When MnFeTe₂ (P4̄m2) is calculated with rVV10 (remark: doubtful: the cells may be in different spin or electronic states, so their differences needn't come from the stated change), the lowest zone-center optical phonon frequency (negative if imaginary) is 81.95 cm^-1.
When Mg₅Au (P6̄2m) is calculated with DFT-r2SCAN, the plasma frequency ωp is 5.64 eV, the vF,rms is 9.58 ×10⁵ m/s, the electrical resistivity times electron MFP is 15.6 ×10⁻¹⁶ Ω m², the smallest intraband plasma frequency is 5.16 eV, the largest intraband plasma frequency is 6.49 eV and the resistivity scaling figure of merit ρλ for the best axis is 12.6 ×10⁻¹⁶ Ω m².
We ran DFT-r2SCAN on K₂TiOS₂ (C2/c) and found that its mean Bader basin volume V_Bader of K is 20.6 Å^3, its mean Bader basin volume V_Bader of Ti is 9.4 Å^3, its mean Bader basin volume V_Bader of O is 17.8 Å^3 and its mean Bader basin volume V_Bader of S is 33.8 Å^3.
We ran N12 on C₆Br₆ (P2₁/c) (under biaxial strain of +1.5% in the (100) plane, other dimensions fixed) and found that its calculated lowest direct band-gap energy E_dir is 2.564 eV.
When Sr₃GaAlGe₂ (Imm2) is calculated with DFT-r2SCAN, the visible transmittance T_vis at a film thickness of 10 nm is 28 %, the energy width ΔE of the hyperbolic window is 0.47 eV and the average imaginary part of the interband relative permittivity (800–2500 nm) is 7.5.
When CaIr₂P₂ (P3₂21) is calculated with DFT-r2SCAN, the Ca c-axis RMS displacement at 298 K is 0.097 Å, the root-mean-square displacement of calcium perpendicular to the c axis at 298 K is 0.097 Å, the Ir c-axis RMS displacement at 298 K is 0.061 Å, the root-mean-square displacement of iridium perpendicular to the c axis at 298 K is 0.068 Å, the P c-axis RMS displacement at 298 K is 0.067 Å and the root-mean-square displacement of phosphorus perpendicular to the c axis at 298 K is 0.071 Å.
We ran r2SCAN+rVV10 on BaCaAs₂ (P6̄m2) and found that its K0 is 44 GPa.
When MgZr2Ni (P4mm) is calculated with DFT-r2SCAN, the σ_abs/V for a small spherical nanoparticle in water at λ = 400–700 nm is 15 μm²/μm³ and the σ_abs/V for a small spherical nanoparticle in water at λ = 700–1350 nm is 4.0 μm²/μm³.
We ran DFT-r2SCAN on CaNi₄Ga₆ (P6̄m2) and found that its wavelength of the dip in reflectivity is 410 nm and its reflectance at the dip is 43 %.
When Nb4H3S8 (P-6m2) is calculated with r2SCAN+rVV10, the formation energy per atom is -1.04 eV/atom.
We ran r2SCAN+rVV10 on the ZrW₂ (111)/rhombohedral indium monoselenide (0001) interface (remark: this method failed a lab check: work of separation) and found that its work of separation is 2.08 J m⁻².
When Sc₂NiAg (P4/mmm) is calculated with DFT-HSE06, the electronic DOS in a window of about ±0.2 eV centered on the Fermi energy is 0.566 states/eV per atom and the Fermi velocity averaged over the Fermi surface is 6.153 10⁵ m/s.
We ran r2SCAN + spin-orbit coupling on ErNiBC (P4/nmm) (remark: The undoped crystal's own electrons and holes change the coefficient by 10 μV/K or more up to 10²¹ per cm³ at 300 K, up to 10²¹ at 600 K and up to 10²¹ at 900 K, and the second set's often at heavier doping and lower temperature too. Those values, of which some even have their sign reversed, hang on the overlap, and on giving electrons and holes the same relaxation time. r2SCAN can close a real gap) and found that its undoped a-axis Seebeck coefficient at 300 K is 0 μV K⁻¹, its undoped a-axis Seebeck coefficient at 600 K is 0 μV K⁻¹, its undoped a-axis Seebeck coefficient at 900 K is -2 μV K⁻¹, its undoped c-axis Seebeck coefficient at 300 K is -7 μV K⁻¹, its undoped c-axis Seebeck coefficient at 600 K is -12 μV K⁻¹ and its undoped c-axis Seebeck coefficient at 900 K is -16 μV K⁻¹.
We ran DFT-HSE06 on MgCd₂S₃ (Cmc2₁) and found that its calculated min. direct gap is 2.98 eV.
When CaAg2SnS4 (I222) is calculated with DFT-r2SCAN, the electron effective mass is 0.34 m_e.
We ran DFT-r2SCAN on a (100)-oriented surface of orthorhombic perovskite CaIrO₃ (outermost layer 2 O, subsurface Ca) and found that its vacuum work function is 4.98 eV.
We ran DFT-r2SCAN on ScMnRuAl (F4̄3m) and found that its AFM–PM transition temperature TN is 250 K, its T_ord (mean field) is 405 K, its TCW is 262 K, its bandwidth of the spin-wave dispersion is 89 meV, its largest spin-wave velocity is 18 km/s and its velocity of the slowest spin waves is 9.8 km/s.
When NiRhCu₈ (P2/m) is calculated with SevenNet-l3i5 (machine-learned potential), the lowest zone-center optical phonon frequency (negative if imaginary) is 58.50 cm^-1.
We ran HSE06 + spin-orbit coupling on electrons in the conduction band of Sr₃WN₄ (Pmn2₁) and found that its S (900 K, doping 1e+18 cm⁻³) is -643 μV K⁻¹, its S (900 K, doping 1e+19 cm⁻³) is -445 μV K⁻¹, its S (900 K, doping 1e+20 cm⁻³) is -251 μV K⁻¹ and its S (900 K, doping 1e+21 cm⁻³) is -94 μV K⁻¹.
When Zr5Fe3 (P4/mmm) is calculated with DFT-r2SCAN, the unscreened Drude plasma energy is 3.60 eV, the minimum principal-axis bare plasma energy ħω_p,min is 3.10 eV, the energy of the lowest plasmon mode is 17.07 eV, the −ε1/ε2 at 633 nm is 0.12, the fraction of incident sunlight absorbed by an opaque specimen is 40 % and the visible transmittance T_vis at a film thickness of 10 nm is 22 %.
When Hg3BeTe4 (P-43m) is calculated with r2SCAN+rVV10, the K0 is 47 GPa.
We ran DFT-HSE06 on Au₂AlInS₄ (P222₁) (constrained to the Au₂ScInS₄ lattice) and found that its calculated energy band gap is 1.49 eV.
We ran DFT-r2SCAN on NbP2 (C2/m) and found that its average net Bader charge per Nb atom is 1.45 e and its average net Bader charge per P atom is -0.73 e.
We ran r2SCAN + spin-orbit coupling on holes in the valence band of Sr₃Ag₂Sc₂O₅S₂ (I4/mmm) and found that its maximum power factor per unit relaxation time (PF/τ) at 300 K is 10 ×10¹⁰ W/(m K² s), its maximum power factor per unit relaxation time (PF/τ) at 600 K is 17 ×10¹⁰ W/(m K² s) and its maximum power factor per unit relaxation time (PF/τ) at 900 K is 21 ×10¹⁰ W/(m K² s).